Computed values

[r²SCAN] Bi2SbSe5 (C2/m, monoclinic): total magnetization = 0.00 μB per formula unit
[GGA-PBEsol] Cd2CeIn3Rh (P-4m2, tetragonal) (remark: another spin order may be lower): total magnetization = 0.70 μB per formula unit
[r²SCAN] LaTcO5 (I41/amd): total magnetization = 0.00 μB per formula unit
[r²SCAN] Al2BaSe4 (Cccm, orthorhombic): total magnetization = 0.00 μB per formula unit
[r2SCAN+U] FeCrVO7 (P1): total magnetization = 0.00 μB per formula unit
[GGA-PBE] Ti2B2N (R-3m): total magnetization = 0.00 μB per formula unit
[HSE] KO2Y (P6_3/mmc, hexagonal): total magnetization = 0.00 μB per formula unit
[r2SCAN+rVV10] BiGaS5Ti (P2_1/c, monoclinic): total magnetization = 0.00 μB per formula unit
[r2SCAN+rVV10] BiO4Sc (P2/c, monoclinic): total magnetization = 0.00 μB per formula unit
[r²SCAN] Hf6N9Rb2 (P-31m, trigonal): total magnetization = 0.00 μB per formula unit
[r2SCANh] GaLuO3 (P2_1/c, monoclinic): total magnetization = 0.00 μB per formula unit
[r²SCAN] TiPt3 (C2/m): total magnetization = 0.00 μB per formula unit